wurtzite ZnO (P63mc), at 6 GPa; DFT-r2SCAN; computed smallest direct gap: 1.291 eV [measured: ZnO (P63mc) at ambient pressure: band gap = 3.2 eV (bulk)]
CsF6LuNa2 (P2_1); DFT-r2SCAN; net moment: 0.00 μB per atom
Al9Ir3La2 (Cmcm); DFT-r2SCAN; energy of formation: -0.89 eV per atom
Ge2LiO6V (P-1); r2SCAN+U; density: 5.29 g/cm³
AlMo4S8 (F-43m); DFT-PBE; energy of formation: -0.85 eV per atom
HNa (P6_3/mmc); r2SCAN+rVV10; energy of formation: -0.26 eV per atom [measured: HNa (Fm-3m): formation enthalpy = -56.28 kJ/mol (298 K)]
GaSb, doped with 10^18.92 cm⁻³ Cd, grown at 400 °C with anion share 0.7; HSE (33% exact exchange) defect energies in mass action; log10 of the holes per cm³: 18.92; supersaturation: -0.184 eV
Tm(OH)3 (P63/m); optB86b-vdW (remark: 4f levels left out); computed band gap: 3.71 eV
CLi2N2 (I4/mmm), P = 9 GPa; DFT-PBEsol; change in volume: -13.55 %
Er2In3O9Tl (P6_3cm), temperature: 300; Boltzmann equation in r2SCAN; mean lattice thermal conductivity in r2SCAN at 300 K: 3.35 W/(m K); lattice thermal conductivity in its worst direction at 300 K by the Boltzmann equation in r2SCAN: 3.03 W/(m K); ratio of the best direction's lattice thermal conductivity to the worst's at 300 K by the Boltzmann equation in r2SCAN: 1.32; mean width of the phonons, as a share of their frequency, in r2SCAN at 300 K: 3.2 %; share of the lattice thermal conductivity that is tunnelling between modes at 300 K by the Boltzmann equation in r2SCAN: 13 %
HgNZr2 (P6_3/mmc); DFT-r2SCAN; volume: 17.3 Å³ per atom
BaCaHfO6Zr (Pm), uniaxially strained by +1% along [100]; DFT-PBEsol; computed band gap: 3.53 eV
PRbZn (P6_3/mmc); r2SCAN+rVV10; energy of formation: -0.55 eV per atom
BeCeLi2O4 (I-42m); DFT-r2SCAN; density: 4.95 g/cm³; energy above competing phases: 121 meV/atom; cohesive energy: 5.55 eV/atom
B2O6ScY (R-3), ε_biax = +3% in the (0001) plane, all other strains zero; DFT-PBE; mean electron mass: 1.91 electron masses
Ni3In2 (R-3m), +2.4% shear strain between [11-20] and [1-100]; PET-OMAD-S (machine-learned potential); energy relative to the unstrained cell: 1.460 meV/atom; shear stress: 1.323 GPa
K2Te (Fm-3m); DFT (LDA) (remark: doubtful); hole mass (harmonic mean over directions): 7.158 m_e
half-Heusler AsLiMg, P = 10 GPa; MS2; hole mass (harmonic mean over directions): 0.352 m_e
AlN2Nb (P3m1); DFT-PBEsol; volume: 11.9 Å³ per atom
GaP–20% GaAs solid solution with 10^18.95 cm⁻³ Be doping, grown at 1000 °C (anion share 0.45); HSE (33% exact exchange) defect energies in mass action; log10 of the holes per cm³: 18.95; supersaturation: -0.339 eV
F2LiNa (R-3m); DFT-r2SCAN; computed least direct gap: 8.24 eV
CsLuO2 (P6_3/mmc), carriers: electrons; full matrix elements in PBEsol, on HSE06's bands; electron mobility from full matrix elements: 55 cm²/(V s)
Al2TaTi (I4/mmm); PET-OMat-S (machine-learned potential); volume: 16.4 Å³ per atom
RbCH4(HF2) (Imm2); r2SCAN+D3; net moment: 0.00 μB per atom
B4CrNb (P6/mmm), double counting: fixed, kelvin: 600; PBEsol+DMFT at 600 K with a fixed double counting, paramagnetic; paramagnet's gap by DMFT: 0.0 eV; mass enhancement by DMFT: 2.8; electronic heat capacity coefficient γ by DMFT, per formula unit: 22.7 mJ/(mol K²); lasting local moment by DMFT: 1.6 μB; instantaneous local moment by DMFT: 2.43 μB
CaB2O4 (C2/c); DFT-PBE; net moment: 0.00 μB per atom
CdO3Pb (R-3); r2SCAN+rVV10; bulk modulus: 135 GPa
BaCuGaH6 (P3m1); DFT-r2SCAN; density: 3.93 g/cm³; energy above competing phases: 160 meV/atom; cohesive energy: 2.64 eV/atom
LiGaS2 (R3m), neutral Li vacancy, 28-atom cell; PBE+D3; net spin moment of the cell: 1 μB; largest spin moment on one atom: 0.268 μB
PtScY (Pnma); DFT-PBE; computed band gap: 0.00 eV
L11 AgPt; anisotropic Eliashberg theory in PBEsol; superconducting temperature by anisotropic Eliashberg theory: 0.0 K
AlHTe (Fdd2); DFT-r2SCAN; volume: 26.1 Å³ per atom